DFT results

[PBEsol] tetragonal intermetallic Mo₂RhPt (P4mm, no. 99): resistivity times mean free path, ρλ (mean over directions) = 9.059 10⁻¹⁶ Ω m², resistivity times mean free path, ρλ (in the basal plane) = 7.301 10⁻¹⁶ Ω m², resistivity times mean free path, ρλ (along c) = 17.47 10⁻¹⁶ Ω m², Poisson's ratio (Hill average) = 0.338, longitudinal speed of sound in a polycrystal = 5.528 km/s, transverse speed of sound in a polycrystal = 2.737 km/s